| formula | space group | method | remark | total spin moment [μB/formula unit] |
|---|---|---|---|---|
| BaPt | Fm-3m | HSEsol | - | 0.00 |
| α-MnMoO4-type CrVO4 | - | EV93 | other calculations of this phase find no net moment | 3.00 |
| monoclinic BiSbAsF9 | C2, #5 | r2SCAN | - | 0.00 |
| Cs16Li16Co7O29(BO3) | P1 | r2SCAN+U | the magnetic order is undecided | 6.00 |
| monoclinic PdAl2F8 | C2/m, #12 | r2SCAN | - | 0.00 |
| rhombohedral Sr3(BO3)2 | R-3c, #167 | r2SCAN+rVV10 | - | 0.00 |
| monoclinic FePt2Ni | C2/m, #12 | HLE17 | another spin order may be lower | 4.72 |
| trigonal Zr5Al3 | P-3m1, #164 | r2SCAN | - | 0.00 |
| tetragonal Cu4OI2 | I-42m, #121 | r2SCAN+rVV10 | - | 0.00 |
| orthorhombic Mn(PF6)F | Imma, #74 | r2SCAN+U | - | 0.00 |
| Gd5Si3 | P63/mcm | vdW-DF3-opt2 | - | 36.89 |
| inverse Heusler Fe2NiSi | - | vdW-DF | - | 5.06 |
| hexagonal VGaO3 | P63/mmc, #194 | HSE06 | - | 2.0 |
| monoclinic BiBr | C2/m, #12 | vdW-DF-cx | - | 0.00 |
| Chevrel-phase LiMo6Se8 | R-3 | PBEsol | - | 0.00 |
| CsPb2ClF4 | R-3m | r2SCAN+rVV10 | - | 0.00 |
| orthorhombic SrNiIn4 | Cmcm, #63 | r2SCAN+rVV10 | - | 0.00 |
| hexagonal Gd2CS | P63/mmc, #194 | PBE | - | 14.0 |
| cubic HfMnCo4 | F-43m, #216 | r2SCAN | - | 9.51 |
| orthorhombic Cs2IrOCl5 | Cmcm, #63 | LDA | other calculations of this phase find no net moment | 2.00 |
| rhombohedral PdTi2AsTe2 | R-3m, #166 | r2SCAN | the magnetic order is undecided | 0.00 |
| hexagonal ZrMn6GaSn5 | P-6m2, #187 | r2SCAN | other calculations of this phase find no net moment | 20.84 |
| orthorhombic AgVMoS4 | Pmma, #51 | r2SCAN+rVV10 | - | 0.00 |
| triclinic LaY5Mo2O12 | P1, #1 | HSE06 | another spin order may be lower | 6.0 |
| Sr2VGeO6 | Fm-3m | BLYP | another spin order may be lower | 1.0 |
| orthorhombic CdAsP | I212121, #24 | r2SCAN | - | 0.00 |
| rhombohedral ThC6 | R-3m, #166 | r2SCAN | - | 0.00 |
| tetragonal NaTi3Ru3AlBi | I-4m2, #119 | r2SCAN | - | 0.00 |
| orthorhombic Li7N2F | Cmmm, #65 | r2SCAN | - | 0.00 |
| tetragonal PaBO4 | I41/a, #88 | r2SCAN | - | 0.00 |
| tetragonal SmScSi | I4/mmm, #139 | r2SCAN | - | 6.08 |
| L10 FeNi | P4/mmm | vdW-DF-cx | - | 3.17 |